Eu2ZnP2 (Cmc21) was studied in r²SCAN, where its normalized volume derivative of the magnetic moment, (V/M)(dM/dV) equals 0.01 and its bulk modulus equals 54.3 GPa.
Sc5Mg4Al (P4/mmm) was studied in r²SCAN, where its normalized volume derivative of the magnetic moment, (V/M)(dM/dV) equals 1.14 and its bulk modulus equals 56.0 GPa.
CoPdPt3 (C2/m) was studied in r²SCAN, where its normalized volume derivative of the magnetic moment, (V/M)(dM/dV) equals 0.30 and its bulk modulus equals 227 GPa.
Within r²SCAN, CaMn3N3 (P21/m) is found to have a normalized volume derivative of the magnetic moment, (V/M)(dM/dV) of 0.80 and a bulk modulus of 101 GPa.